Computed values

We ran r2SCAN+U on CuNi2SbO6 (R3, rhombohedral) and found that its magnetic moment is 0.00 μB/formula unit.

When CoB (Pnma, orthorhombic) is calculated with r2SCAN, the magnetic moment is 0.00 μB/formula unit.

When RbYMg2Se4 (R-3m) is calculated with r2SCAN+rVV10, the magnetic moment is 0.00 μB/formula unit.

We ran PBEsol+SOC on VPd5As (P4/mmm, tetragonal) and found that its magnetic moment is 1.83 μB/formula unit.